Computed values

[r2SCAN meta-GGA] LaF3 (P63/mmc), (0001) surface, ending in F over LaF: surface LUMO depth below the bulk conduction band minimum = 0.16 eV, half the trace of the surface stress tensor (tensile positive) = 1.9 N/m
[r2SCAN meta-GGA] BaY2Si2O7F2 (P-1), (001) surface, ending in Y over F: surface LUMO depth below the bulk conduction band minimum = 0.82 eV, half the trace of the surface stress tensor (tensile positive) = 0.0 N/m
[r2SCAN meta-GGA] Sr2NbN3(10-1) surface (No. 15), SrNb termination above N: surface LUMO depth below the bulk conduction band minimum = 1.68 eV, half the trace of the surface stress tensor (tensile positive) = 0.6 N/m